Calculated properties

Formula & Symmetry & Case & Functional & Remark & Result \\
\hline
Ti2O3 & Immm, no. 71 & - & r2SCAN+U & - & distance to the next valence band of its spin 0.00 eV \\
NiInGaF6 & P312, no. 149 & - & r2SCAN+U & - & highest phonon frequency 519 cm-1; highest longitudinal phonon frequency at gamma 513 cm-1; mean phonon frequency 259 cm-1; Debye temperature of the mean phonon frequency 496 K; widest phonon gap 29 cm-1; zero point energy 48.1 meV/atom \\
Sc4Ru3Ge & R-3m, no. 166 & - & r2SCAN & - & bulk modulus 139 GPa \\
As2Se3 & R-3m, no. 166 & - & HSE06 + SOC & - & undoped Seebeck coefficient with scattering by density of states (600 K) -578 μV/K; undoped Seebeck coefficient with scattering by density of states (900 K) -377 μV/K \\
KAgCO3 & Ibca, no. 73 & - & r2SCAN & - & elastic constant (C44) 7.4 GPa; elastic constant (C55) 16.1 GPa; elastic constant (C66) 15.3 GPa \\
Fe5Ga & C2/m, no. 12 & - & r2SCAN & - & shear modulus 84 GPa; Young's modulus 214 GPa \\
RaSbO2I & Cmcm & - & r2SCAN+rVV10 & - & computed least direct gap 2.83 eV; computed band gap with spin-orbit coupling 2.76 eV \\
3R-AgScO2 & - & Ag_Sc & DD-RSH-CAM & - & transition level above valence band (+1/0) 0.35 eV; transition level below conduction band (+1/0) 3.90 eV; transition level above valence band (0/-1) 1.52 eV; transition level below conduction band (0/-1) 2.72 eV; transition level above valence band (-1/-2) 2.45 eV; transition level below conduction band (-1/-2) 1.80 eV \\
Tutton salt Tl2Cu(SO4)2·6H2O & - & - & r2SCAN & - & shear modulus 9.4 GPa; Young's modulus 25.4 GPa; Poisson ratio 0.35; density 3.79 g/cm³; hydrostatic bulk modulus 27.2 GPa; universal anisotropy index 0.86 \\
Heusler Ru2TiSn & Fm-3m, no. 225 & - & HSE06 & - & computed least direct gap 0.72 eV \\
AcMn3Cr4O12 & Im-3, no. 204 & - & r2SCAN+U & - & field gradient Vzz (Mn) 9.06 ×10²¹ V/m²; field gradient's asymmetry (Mn) 0.18; quadrupole coupling size (Mn) 72.3 MHz; highest NQR line (Mn) 21.5 MHz; field gradient Vzz (Cr) 0.125 ×10²¹ V/m²; field gradient's asymmetry (Cr) 0.00 \\
Y2AgSi3 & Imm2 & - & r2SCAN & - & unscreened plasma energy of free electrons 3.84 eV; least unscreened plasma energy over polarisations 3.07 eV; lowest plasmon 14.99 eV; sunlight absorbed by an opaque piece 47 %; daylight through a 10 nm film 27 %; width of hyperbolic range 0.00 eV \\
amorphous N55Si45 at 2.714 g/cm³ & - & - & r2SCAN+rVV10 & a learned potential made the glass & Cahill-Pohl minimum thermal conductivity at 300 K 1.5 W/(m K); Cahill-Pohl minimum thermal conductivity at high temperature 2.2 W/(m K); longitudinal speed of sound 9.70 km/s; transverse speed of sound 5.83 km/s \\
Ba4Sn3O10 & I4/mmm, no. 139 & F_O, 4e site at (0, 0, 0.21), most favorable growth conditions for the defect & r2SCAN with HSE06 band edges & - & formation energy with Fermi level at valence band top (charge +1) -2.28 eV \\
HfZr2InC & P4/mmm, no. 123 & - & r2SCAN & - & mean Bader charge (Hf) 1.27 e; mean Bader charge (Zr) 1.33 e; mean Bader charge (In) -1.52 e; mean Bader charge (C) -2.41 e \\
RhGeTe3 & R-3, no. 148 & Sb_Te & r2SCAN+rVV10 with HSE06 band edges & - & unpaired electrons (charge 0) 1; unpaired electrons (charge -1) 0.00 \\
YSc3Pt4 & P4/mmm, no. 123 & - & r2SCAN & - & reflectance (450 nm) 22 %; reflectance (550 nm) 54 %; reflectance (633 nm) 59 %; reflectance (650 nm) 60 % \\
ordered SnTe0.25Se0.75 & Pm, no. 6 & - & r2SCAN+rVV10 & - & shear modulus 19 GPa; Young's modulus 47 GPa \\
Li5NbO5 & C2/c, no. 15 & holes in the valence band & HSE06 + SOC & - & Seebeck coefficient at 600 K (doping 1e+18 per cm³) 827 μV/K; Seebeck coefficient at 600 K (doping 1e+19 per cm³) 628 μV/K; Seebeck coefficient at 600 K (doping 1e+20 per cm³) 430 μV/K; Seebeck coefficient at 600 K (doping 1e+21 per cm³) 233 μV/K \\
GaPTe2Se2 & P1, no. 1 & - & r2SCAN+D3(BJ)-ATM & - & computed band gap 0.99 eV \\
amorphous Ti63Al20La17 oxide & - & - & r2SCAN+rVV10 & a learned potential made the glass & harmonic heat capacity (100 K) 0.213 J/(g K); harmonic heat capacity (150 K) 0.340 J/(g K); harmonic heat capacity (200 K) 0.442 J/(g K); harmonic heat capacity (250 K) 0.520 J/(g K); harmonic heat capacity (300 K) 0.578 J/(g K); harmonic heat capacity (400 K) 0.654 J/(g K) \\
Mn2C & Pbcn, no. 60 & - & r2SCAN & - & energy of formation -0.05 eV/atom \\
HgAsOSe & C2 & - & LDA & - & mean electron mass 0.66 m_e \\
Ba2TbSbO6 & Fm-3m, no. 225 & conduction-band electrons & r2SCAN + SOC & - & Seebeck coefficient at 300 K (doping 1e+18 per cm³) -376 μV/K; Seebeck coefficient at 300 K (doping 1e+19 per cm³) -189 μV/K; Seebeck coefficient at 300 K (doping 1e+20 per cm³) -68 μV/K; Seebeck coefficient at 300 K (doping 1e+21 per cm³) -37 μV/K \\